Simulation summary

| Compound | Space group | System | Method | Remark | Result | experiment |
|---|---|---|---|---|---|---|
| CaMg₄In₂ | P4₂/mnm | - | r²SCAN | - | absorption of a small sphere in water (400 to 700 nm) 13 μm²/μm³; absorption of a small sphere in water (700 to 1350 nm) 3.3 μm²/μm³ | - |
| Sb | Pm-3m | - | r2SCAN+rVV10 | - | formation energy 0.05 eV/atom | Sb (amorphous, IV explosive): formation enthalpy 2.54 kcal/mol (298 K) |
| Ca₃Sn₂O₇ | Cmcm | free carriers (electrons) | HSE06 + spin-orbit coupling | - | Seebeck coefficient at 900 K (doping 1e+18 per cm³) -527 μV/K; Seebeck coefficient at 900 K (doping 1e+19 per cm³) -330 μV/K; Seebeck coefficient at 900 K (doping 1e+20 per cm³) -150 μV/K | - |
| CaCu₂Zn₂ | I4/mmm | - | r²SCAN | - | nearest neighbours (Cu–Zn) 2.40 Å; nearest neighbours (Ca–Cu) 3.17 Å | - |
| Y3CuGeS7 | P63 | Zr on Y's site | r2SCAN with HSE06 band edges | - | emission width at 300 K (hole capture at charge 0) 0.31 eV | - |
| LiCa₂Al | Fm-3m | - | r²SCAN | - | resistivity at 300 K of a square wire 8 nm wide in r2SCAN 81.9 μΩ cm; product of density and phonon-limited resistivity at 300 K 95.4 μΩ cm g/cm³ | - |
| Ta2GaB | P63/mmc | - | r²SCAN | - | mean Bader charge (Ta) 1.25 e; mean Bader charge (Ga) -0.71 e; mean Bader charge (B) -1.80 e | - |
| In2B4SbAs5 | Cm | - | vdW-DF-C09 | - | density of states within about 0.4 eV of the Fermi level 0.279 states/eV per atom | - |
| Y₂Pt₂Bi | P4/mbm | - | r²SCAN | - | states at the Fermi level 0.43 per eV per atom | - |
| Mn₂Se₃ | P2₁/m | - | PBEsol | - | net magnetic moment 1.07 μB/atom | - |
| SrCo₂Ge₂ | I4/mmm | V in dilute solid solution | r²SCAN | it replaces Co; with a chemical potential of -0.05 eV for the replaced atom | heat of solution from its element 0.20 eV | - |
| amorphous Ni₈₄P₁₆ (at.%) | - | - | r²SCAN | a learned potential made the glass | harmonic heat capacity (100 K) 0.242 J/(g K); harmonic heat capacity (150 K) 0.328 J/(g K); harmonic heat capacity (200 K) 0.375 J/(g K); harmonic heat capacity (250 K) 0.401 J/(g K); harmonic heat capacity (300 K) 0.417 J/(g K); harmonic heat capacity (400 K) 0.435 J/(g K) | - |
| Fe₂Co₂Ge | R-3m | (10-11) facet, a half-occupied layer of Ge termination above Fe | r²SCAN | - | surface energy 2.18 J/m2 | - |
| ordered CoVSe₁.₅S₁.₅ | P-1 | superlattice with 2/2 periodicity | MACE-MPA-0 (machine-learned potential) | - | volume 16.7 Å³/atom | - |
| Zr₃Mn₈Si | Cm | - | r²SCAN | - | volume 15.5 Å³/atom | - |
| NaBiTe₂ | Fd-3m | - | r2SCAN+rVV10 | - | shear modulus 20 GPa; Young's modulus 50 GPa | - |